Crystal & Space group & Functional & Result \\
\hline
tetragonal Na$_{2}$SrBiF & P4/mmm & DFT (PBEsol) & cell volume 119.2 Å³; number of formula units Z 1; volume per atom 23.84 Å³ \\
monoclinic LaGaAl$_{2}$Sb$_{4}$ & Cm & PET-MAD-S 1.6 (machine-learned potential) & cell volume 491.8 Å³; number of formula units Z 2 \\
CaLa3In2 & Pmma & r2SCAN meta-GGA & cell volume 785.8 Å³; number of formula units Z 4 \\
orthorhombic Mn2 O5 Y1 & Pbam & r2SCAN meta-GGA & cell volume (32 atoms) 347.5 Å³ \\
Sr3CoC3N3 & P63/m & r2SCAN meta-GGA & cell volume (Z = 2) 351.6 Å³ \\
hexagonal Fe$_{3}$GaGe$_{2}$ & P6/mmm & r2SCAN meta-GGA & cell volume (6 atoms) 87.18 Å³ \\
cubic ScCu$_{4}$Sn & F$\bar{4}$3m & r2SCAN meta-GGA & cell volume 349.0 Å³; number of formula units Z 4 \\
RuFe2AlC & P4/mmm & MACE-MPA-0 (machine-learned potential) & cell volume (Z = 1) 57.12 Å³ \\